At the rVV10 level, indium(II) telluride [P$\bar{3}$m1] shows a volume of the unit cell (Z = 2) of 148.1 Å³ and a volume per atom of 37.03 Å³. At the DFT (r2SCAN) level, Ca$_{7}$SrN$_{4}$H$_{4}$ [R3m] shows a volume of the unit cell (hexagonal axes) of 791.1 Å³ and a number of formula units Z of 3. According to r2SCAN+rVV10, BeKCsBr$_{4}$ [P2$_{1}$/m] has a volume of the unit cell of 444.9 Å³ and a number of atoms in the cell of 14. At the HISS level, AuCuY$_{2}$ [Fm$\bar{3}$m] shows a volume of the unit cell of 358.1 Å³ and a number of formula units Z of 4. According to DFT-PBEsol, Sc$_{5}$P$_{4}$Sb [R$\bar{3}$m] has a volume of the unit cell (hexagonal axes) of 577.8 Å³ and a number of atoms in the cell of 30. At the DFT (r2SCAN) level, Al$_{3}$Ag$_{2}$PtLu$_{3}$ [P$\bar{6}$2m] shows a volume of the unit cell of 178.1 Å³, a number of formula units Z of 1 and a volume per atom of 19.79 Å³. According to hybrid DFT (HSE06), WAg$_{4}$O$_{5}$ [I$\bar{4}$] has a volume of the unit cell (Z = 2) of 375.6 Å³ and a volume per atom of 18.78 Å³. At the DFT (r2SCAN) level, CuCNSe [R3m] shows a volume of the unit cell (hexagonal axes, Z = 3) of 234.5 Å³ and a volume per atom of 19.54 Å³. According to DFT-PBEsol, rock salt rubidium chloride [Fm$\bar{3}$m] has a volume of the unit cell of 279.8 Å³ and a number of formula units Z of 4. At the PET-OMat-S (machine-learned potential) level, Mg3SnSe2Te2 [Pmmm] shows a volume of the unit cell of 205.8 Å³ and a number of atoms in the cell of 8. According to hybrid DFT (HSE06), Cs3ScF6 [Fm-3m] has a volume of the unit cell of 913.4 Å³, a number of atoms in the cell of 40 and a volume per atom of 22.83 Å³. According to r2SCANh, W18O49 [P2/m] has a volume of the unit cell (Z = 1) of 875.0 Å³ and a volume per atom of 13.06 Å³. At the DFT-PBEsol level, KCsS [R$\bar{3}$m] shows a volume of the unit cell (hexagonal axes) of 682.8 Å³, a number of formula units Z of 6 and a volume per atom of 37.93 Å³. At the DFT-PBEsol level, HgZn4Se2Te3 [R3m] shows a volume of the unit cell (hexagonal axes, 30 atoms) of 807.1 Å³. At the DFT (r2SCAN) level, Ba$_{3}$NaS$_{3}$Cl [R3m] shows a volume of the unit cell (hexagonal axes) of 791.8 Å³, a number of formula units Z of 3 and a volume per atom of 32.99 Å³. At the DFT (r2SCAN) level, Zn$_{8}$Rh [I4/mmm] shows a volume of the unit cell (18 atoms) of 248.1 Å³.